At the r2SCAN meta-GGA level, La2TaRh3Ge4 [P-4m2] shows a CIELAB lightness L* of 75, an a* of 1, a b* coordinate in CIELAB colour space of 3 and a chroma in the CIE L*a*b* colour space of 3.

According to r2SCAN+U+rVV10, RbMnI2Cl [P4/mmm] has an electron DOS mass m_de of 0.31 mₑ, an effective density of states for electrons at T = 300 K of 4.3e+18 cm^-3, an energy distance to the next-lowest conduction band with the same spin orientation of 0.75 eV, a m_h* of 0.95 mₑ, a m_h* (DOS) of 1.4 mₑ and an effective density of states in the valence band at 300 K of 4.3e+19 cm^-3.